1. B1 ZrC: DFT (PBE) volume of the unit cell 104.4 Å³, number of formula units Z 4, volume per atom 13.04 Å³
2. Pd$_2$AgSn$_2$ (P$\bar{3}$m1, trigonal): SOGGA volume of the unit cell (5 atoms) 94.93 Å³, volume per atom 18.99 Å³
3. Sr2SnZrO6 (I4/m): MACE-MPA-0 (machine-learned potential) volume of the unit cell 280.7 Å³, number of atoms in the cell 20
4. PtSiSb (P2$_1$/c, monoclinic): DFT (r2SCAN) volume of the unit cell 236.5 Å³, number of formula units Z 4, volume per atom 19.71 Å³
5. chalcopyrite ZnSiAs$_2$: DFT (LDA) volume of the unit cell 333.9 Å³, number of atoms in the cell 16
6. CrRh$_2$Au (P4/mmm, tetragonal): DFT (r2SCAN) volume of the unit cell 58.00 Å³, number of formula units Z 1
7. Si$_3$As$_2$P (P2/m, monoclinic): DFT (r2SCAN) volume of the unit cell (12 atoms) 331.8 Å³
8. Ba$_{18}$BiV$_{11}$O$_{48}$ (Cm, monoclinic): DFT (r2SCAN) volume of the unit cell (156 atoms) 2512 Å³, volume per atom 16.10 Å³
9. BaMnS$_2$ (Pnma, orthorhombic): r2SCAN+rVV10 volume of the unit cell 399.5 Å³, number of formula units Z 4, volume per atom 24.97 Å³
10. SiSb (P-6m2): DFT (PBE) volume of the unit cell (2 atoms) 44.23 Å³
11. Ga$_6$AlP$_2$As$_5$ (Cm, monoclinic): GFN1-xTB (tight binding) volume of the unit cell 650.4 Å³, number of atoms in the cell 28, volume per atom 23.23 Å³
12. L21 Cu$_2$TiAl: DFT (r2SCAN) volume of the unit cell (16 atoms) 213.9 Å³
13. Ca3Pt4Zn (I4/mmm): PET-OMAD-S (machine-learned potential) volume of the unit cell 288.9 Å³, number of atoms in the cell 16
14. ullmannite-type IrBiTe: PET-OMAD-S (machine-learned potential) volume of the unit cell (Z = 4) 278.8 Å³, volume per atom 23.23 Å³
15. NaSr4GaAs2Te3 (P2/m): r2SCAN+rVV10 volume of the unit cell (22 atoms) 700.7 Å³, volume per atom 31.85 Å³
16. Hf$_2$ZrN (Immm, orthorhombic): N12 volume of the unit cell 136.4 Å³, number of atoms in the cell 8, volume per atom 17.05 Å³
17. Ca$_2$PtAu$_5$Al$_4$ (Cmmm, orthorhombic): r2SCAN+D3(BJ)-ATM volume of the unit cell (24 atoms) 453.5 Å³
18. Mo$_4$Mn$_5$CrFe$_2$ (C2/m, monoclinic): hybrid DFT (HSE06) volume of the unit cell (Z = 2) 285.4 Å³, volume per atom 11.89 Å³
19. Ti$_2$Nb$_2$C$_3$N (Cmmm, orthorhombic): DFT (PBEsol) volume of the unit cell 165.8 Å³, number of atoms in the cell 16
20. MnInSi (Pnma, orthorhombic): r2SCAN+rVV10 volume of the unit cell (Z = 4) 176.8 Å³
21. ordered GaP$_{0.75}$Sb$_{0.25}$ (R3m, rhombohedral): DFT (PBE) volume of the unit cell (hexagonal axes, 24 atoms) 561.4 Å³
22. BeAl$_2$GeAs$_4$ (I$\bar{4}$, tetragonal): r2SCAN+rVV10 volume of the unit cell (16 atoms) 338.7 Å³, volume per atom 21.17 Å³
23. KZrF$_5$ (Immm, orthorhombic): DFT (r2SCAN) volume of the unit cell (Z = 2) 283.2 Å³, volume per atom 20.23 Å³
24. Fe$_3$Co$_3$Pd$_4$ (P3m1, trigonal): DFT (r2SCAN) volume of the unit cell (Z = 1) 130.7 Å³